Within r2SCAN with HSE06 band edges, the point defect Li<sub>Zn</sub> in orthorhombic O<sub>3</sub>SrZn<sub>2</sub> (space group Immm) (in the growth regime where the defect forms most readily) (remark: further charges may be stable) is found to have an E<sub>f</sub>(q = +1, E<sub>F</sub> = E<sub>VBM</sub>) of 1.04 eV and an E<sub>f</sub>(q = -1, E<sub>F</sub> = E<sub>VBM</sub>) of 1.23 eV. Within r2SCAN with HSE06 band edges, the point defect Sn<sub>Mg</sub> in olivine-type Mg<sub>2</sub>S<sub>4</sub>Sn (4a (0, 0, 0), allowed μ<sub>i</sub> giving the lowest defect ΔH<sub>f</sub>) (remark: further charges may be stable) is found to have an E<sub>f</sub>(q = +2, E<sub>F</sub> = E<sub>VBM</sub>) of -2.36 eV, an E<sub>f</sub>(q = +1, E<sub>F</sub> = E<sub>VBM</sub>) of -0.83 eV and an E<sub>f</sub>(q = 0, E<sub>F</sub> = E<sub>VBM</sub>) of 0.92 eV. Se vacancy in 2H-MoSe2 (space group P63/mmc) (in the growth that favours it most) was studied in r2SCAN+rVV10 with HSE06 band edges (remark: The perfect crystal gains by a distortion that a defect or a carrier set off in another calculation, so it is probably unstable at 0 K, and these numbers are for the undistorted form), where its E<sub>f</sub>(q = 0, E<sub>F</sub> = E<sub>VBM</sub>) equals 1.91 eV, its E<sub>f</sub>(q = -1, E<sub>F</sub> = E<sub>VBM</sub>) equals 2.90 eV and its E<sub>f</sub>(q = -2, E<sub>F</sub> = E<sub>VBM</sub>) equals 4.50 eV. The point defect Se<sub>i</sub> in tetragonal BeHgSe<sub>2</sub> (space group I-42d) (in the growth regime where the defect forms most readily) was studied in r2SCAN with HSE06 band edges, where its E<sub>f</sub>(q = -2, E<sub>F</sub> = E<sub>VBM</sub>) equals 6.44 eV.